Ga2SiTe (I-42d, tetragonal) / HSEsol / unit cell volume (Z = 4) 404.2 Å³
delta-Ni2Al3 (P-3m1, trigonal) / PBEsol / unit cell volume (Z = 1) 67.45 Å³ / volume per atom 13.49 Å³
CaNi3Al2 (P6/mmm, hexagonal) / r2SCAN+rVV10 / unit cell volume (6 atoms) 88.50 Å³
Cu5GaO3S (Pca21, orthorhombic) / r2SCAN+rVV10 / unit cell volume 544.8 Å³ / number of atoms in the cell 40 / volume per atom 13.62 Å³
Pb3Zn3Te5Se (Cm, monoclinic) / rVV10 / unit cell volume (Z = 2) 826.7 Å³ / volume per atom 34.45 Å³
WMoS2Se2 (P3m1) / GFN1-xTB (tight binding) / unit cell volume 109.9 Å³ / number of formula units Z 1
YPd2Ge2 (I4/mmm, tetragonal) / r2SCAN+SOC / unit cell volume 182.0 Å³ / number of atoms in the cell 10
CuHg2InSe4 (Cm, monoclinic) / r2SCAN+rVV10 / unit cell volume (Z = 2) 423.0 Å³ / volume per atom 26.44 Å³
BiSb (P63/mmc) / PBE / unit cell volume (Z = 2) 132.8 Å³
Mg2Si (Fm-3m, cubic) / PBE / unit cell volume (12 atoms) 258.8 Å³
Li3BO (R-3m, rhombohedral) / r²SCAN / unit cell volume (hexagonal axes) 244.5 Å³ / number of formula units Z 6 / volume per atom 8.150 Å³
Cs2PdICl5 (I4mm, tetragonal) / r2SCAN+rVV10 / unit cell volume (Z = 2) 541.6 Å³
Sr3Ga2Cu2O5Se2 (I4/mmm, tetragonal) / SevenNet-l3i5 (machine-learned potential) / unit cell volume 433.6 Å³ / number of formula units Z 2 / volume per atom 15.49 Å³
TaTe (P-6m2, hexagonal) / r²SCAN / unit cell volume (2 atoms) 42.78 Å³
InVO4 (Cmcm, orthorhombic) / AM05 / unit cell volume (24 atoms) 329.4 Å³
CuTa12Mo11O48 (P1, triclinic) / r2SCAN+U / unit cell volume (72 atoms) 859.7 Å³
SnPbGe2 (Pmn21, orthorhombic) / SevenNet-0 (machine-learned potential) / unit cell volume (8 atoms) 255.1 Å³
Ni2AuGa (Fm-3m, cubic) / PBEsol / unit cell volume (16 atoms) 205.5 Å³ / volume per atom 12.85 Å³
Pd3CuO (Pm-3m, cubic) / PET-OMat-S (machine-learned potential) / unit cell volume (5 atoms) 71.07 Å³
tetragonal TlInSe2 (I4/mcm) / r2SCAN+rVV10 / unit cell volume (16 atoms) 445.6 Å³
Cs3K2AgSb2 (C2/m, monoclinic) / SevenNet-0 (machine-learned potential) / unit cell volume (16 atoms) 694.7 Å³
ZrNi (Pnma, orthorhombic) / r²SCAN / unit cell volume 132.5 Å³ / number of formula units Z 4
AgAu2NbTe4 (P-42m, tetragonal) / r2SCAN+rVV10 / unit cell volume 244.5 Å³ / number of formula units Z 1
Zr34Mo2O37 (Amm2, orthorhombic) / r²SCAN / unit cell volume 1850 Å³ / number of formula units Z 2